Computed values

r²SCAN+rVV10 and r²SCAN run on CuGaGeTe4 in I-4 finished: highest electromechanical coupling k² in the thickness-shear mode = 0.8 %, maximum effective transverse piezoelectric stress constant of a clamped thin film = 0.20 C/m², maximum piezoelectric energy-harvesting figure of merit (FOM) = 0.3 GPa
DFT-r2SCAN run on ν-DyBO3 in P-1, No. 2, absolute temperature 600 K finished: median MFP of heat-carrying phonons = 8.9 nm, median phonon group velocity (heat-carrying modes) = 2.8 km/s, κ-weighted median phonon relaxation time = 2.8 ps
DFT-r2SCAN run on orthorhombic ZnPtPd14 in Amm2, No. 38 finished: μ0M = 0.24 T, spin polarization at EF = -57 %
r²SCAN+rVV10 run on orthorhombic Ta3RuSe8 in Imm2, No. 44 finished: Fermi-level density of states g(EF) in the presence of SOC = 0.21 per eV per atom
DFT-r2SCAN run on monoclinic VCe8S17 in C2/m, No. 12 finished: calculated direct gap Eg^dir = 0.13 eV
r²SCAN + spin-orbit coupling run on SrCa(O2)2 in C2, holes finished: S at carrier concentration 1e+18 cm⁻³ and T = 300 K = 596 uV/K, S at carrier concentration 1e+19 cm⁻³ and T = 300 K = 399 uV/K, S at carrier concentration 1e+20 cm⁻³ and T = 300 K = 212 uV/K, S at carrier concentration 1e+21 cm⁻³ and T = 300 K = 99 uV/K
r²SCAN + spin-orbit coupling run on monoclinic ScYLa2O6 in P21/c, No. 14, mobile electrons finished: S at carrier concentration 1e+18 cm⁻³ and T = 900 K = -744 uV/K, S at carrier concentration 1e+19 cm⁻³ and T = 900 K = -546 uV/K, S at carrier concentration 1e+20 cm⁻³ and T = 900 K = -349 uV/K, S at carrier concentration 1e+21 cm⁻³ and T = 900 K = -165 uV/K
DFT-r2SCAN run on orthorhombic RhCoMg2As2 in Ibam, No. 72 finished: shear modulus μ = 52.2 GPa, Young's modulus = 134 GPa, transverse contraction ratio = 0.28, density = 6.15 g/cm3, inverse volume compressibility = 100 GPa, Ranganathan–Ostoja-Starzewski anisotropy index = 0.11
DFT-r2SCAN run on monoclinic AlRuY4 in C2/c, No. 15 finished: ρλ figure of merit along the worst transport axis = 43.2 ×10⁻¹⁶ Ω m², transport spin polarization = 3 %
r²SCAN+rVV10 run on monoclinic PaIn2Br6 in P21/c, No. 14 finished: calculated band gap = 1.19 eV
r²SCAN+rVV10 run on triclinic C28H28Br2Cd2N4O10 (101) in P-1, No. 2, outermost layer half a plane of H, subsurface H, O, H, half a plane of H and 2 H finished: H surface-atom displacement along the outward normal, referenced to the slab center = -0.49 angstrom
DFT-PBEsol run on triclinic ordered Ta0.25Nb1.75C in P-1, No. 2, large pair separation finished: DOS within ~0.4 eV of EF = 0.465 states/eV per atom
DFT-r2SCAN run on tetragonal Hf5Si3 in I4/mcm, No. 140 finished: Fermi-level density of states g(EF) in the presence of SOC = 0.97 per eV per atom, cohesive energy including spin-orbit coupling = 6.25 eV atom⁻¹
r²SCAN+rVV10 run on Pm-3m SrMg(110) on I41/amd ThCl4(101) finished: shortest film–substrate distance = 2.98 angstrom, interface dipole barrier = -1.00 eV
DFT-r2SCAN run on monoclinic HfCaSi2O7 in C2, No. 5 (remark: signs depend on the cell's orientation) finished: electro-optical coefficient r12 = -0.24 pm/V, electro-optical coefficient r61 = 0.01 pm/V
DFT-r2SCAN run on monoclinic ordered Ga0.5Al0.5BN2 in Pm, No. 6 finished: cell parameter a = 4.622 angstrom, unit-cell parameter b = 2.828 angstrom, c = 5.038 angstrom, density = 4.397 g/cm3, avg. NN distance rNN = 1.666 angstrom, conventional unit cell angle β = 90.14 °
DFT-HSE06 run on triclinic C28H22N4O2 in P-1, No. 2 finished: calculated direct gap Eg^dir = 3.50 eV, calculated energy gap including spin-orbit interaction = 3.48 eV
DFT-r2SCAN run on BaCuO2 in Cmcm, at 300 K finished: phonon frequency below which 50% of the heat is carried = 49 cm-1, phonon frequency below which 90% of the heat is carried = 166 cm-1
r²SCAN with hybrid band edges run on a-Ba0.7Al0.3O1.15/4H-SiC stack (remark: a learned potential made the glass; this method failed a lab check: barrier for electrons) finished: conduction band offset (barrier for electrons) = 0.167 eV
DFT-r2SCAN run on tetragonal Ir2TaHfLa in I-4m2, No. 119 finished: main component Vzz of the EFG tensor at Ta = 18.0 ×10²¹ V/m², (Vxx − Vyy)/Vzz at the Ta site = 0.00, Ta NQCC (absolute value) = 1381 MHz, highest Ta NQR frequency = 296 MHz
DFT-r2SCAN run on FeCoAlSi in Pmmm finished: elastic tensor component C11 = 389 GPa, elastic tensor component C12 = 135 GPa, elastic tensor component C13 = 136 GPa, elastic tensor component C22 = 462 GPa, elastic tensor component C23 = 114 GPa, elastic tensor component C33 = 441 GPa
r²SCAN+U run on triclinic VFeLaCaO6 in P1, No. 1 finished: ΔE_hull = 26 meV per atom, density = 5.50 g/cm3
DFT-r2SCAN run on BaSr3Zn in Pm-3m finished: elastic tensor component C11 = 32.7 GPa, elastic tensor component C12 = 5.8 GPa, elastic tensor component C44 = 8.1 GPa
EAM (force field) run on CoAg in P21/m (remark: doubtful; without LO-TO splitting) finished: highest optical phonon frequency at Γ = 271 cm-1
DFT-r2SCAN run on tetragonal AuRhNb2 in P4/mmm, No. 123 finished: reflectance dip wavelength = 460 nm, minimum reflectance of the dip = 51 %
r²SCAN + spin-orbit coupling run on monoclinic ZrSi2O6 in C2/c, No. 15, mobile electrons (remark: The electrons are so heavy that they may hop rather than move in bands, which the calculation assumes) finished: peak τ-scaled power factor σS²/τ at 300 K = 9.9 ×10¹⁰ W/(m K² s), peak τ-scaled power factor σS²/τ at 600 K = 9.8 ×10¹⁰ W/(m K² s), peak τ-scaled power factor σS²/τ at 900 K = 9.6 ×10¹⁰ W/(m K² s)
r²SCAN+U+rVV10 run on trigonal MnNaRbCl6 in P312, No. 149 finished: effective density of states in the valence band at 300 K = 2.9e+21 cm⁻³, separation of the two highest valence bands in the VBM spin channel = 0.00 eV, E_VBM − E_VBM(opposite spin) = 0.00 eV
PBEsol+SOC run on triclinic C8H12Cl4N4O2V2 in P-1, No. 2, under 0.5 GPa finished: largest single-site spin moment (m_max) = 0.921 μ_B, maximum absolute local orbital moment = 0.010 μ_B
DFT-r2SCAN run on orthorhombic SiC in I212121, No. 24, (001) biaxial strain, ε = +1% finished: distance from silicon to the furthest atom in its first coordination sphere = 2.229 angstrom, strain perpendicular to the (001) plane = -0.745 %
DFT-r2SCAN run on orthorhombic Na2SiP2 in Ibam, No. 72 finished: effective mass of holes in the c direction = 0.68 mₑ, hole effective mass along a = 1.6 mₑ, m*h,b = 13 mₑ
r²SCAN+rVV10 run on monoclinic C7H4Ag2O6S in C2/c, No. 15 finished: number of electrons in occupied 4d states per Ag atom = 9.9, normalized first moment of the occupied Ag 4d projected density of states about the VBM = -1.84 eV, number of electrons in occupied 1s states per H atom = 0.6, normalized first moment of the occupied H 1s projected density of states about the VBM = -6.37 eV, number of electrons in occupied 2p states per C atom = 2.6, normalized first moment of the occupied C 2p projected density of states about the VBM = -5.01 eV
r²SCAN+rVV10 run on monoclinic PrLaNa2S4 in P2/m, No. 10 finished: Pr–S nearest-neighbor distance = 2.87 angstrom, La–S nearest-neighbor distance = 2.88 angstrom, Na–S nearest-neighbor distance = 2.95 angstrom